h-Al2Ti | r2SCAN | electronic density of states near the Fermi level (within about 0.2 eV): 0.399 states/eV per atom
CaScSeS (R3m) | r2SCAN | electronic density of states near the Fermi level (within about 0.2 eV): 0.452 states/eV per atom | mean Fermi speed: 4.733 10⁵ m/s
Al3IrCa3Si2, (10-10)-oriented film, ~12 Å thick, indexed on the ordered crystal's axes | r2SCAN | electronic density of states near the Fermi level (within about 0.2 eV): 0.576 states/eV per atom
Cu2Ti3 (No. 139) | LDA | electronic density of states near the Fermi level (within about 0.2 eV): 0.996 states/eV per atom
AuGePSe (No. 160) | WC | electronic density of states near the Fermi level (within about 0.2 eV): 0.214 states/eV per atom | mean Fermi speed: 4.507 10⁵ m/s
Ru2NpGe2 (No. 139) | HSE06 | electronic density of states near the Fermi level (within about 0.2 eV): 0.355 states/eV per atom | spin polarization ratio near the Fermi energy: 14.05 % | maximum atom-resolved spin moment: 3.768 μB
In3Pd2 (No. 164), (0001) plane strained biaxially by -2.4% | r2SCAN | electronic density of states near the Fermi level (within about 0.2 eV): 0.254 states/eV per atom | avg. in-plane stress (+ = tension): -5.162 GPa
Nb2Pd (I4/mcm), -2.4% biaxial strain in the (001) plane | LDA (VWN) | electronic density of states near the Fermi level (within about 0.2 eV): 1.159 states/eV per atom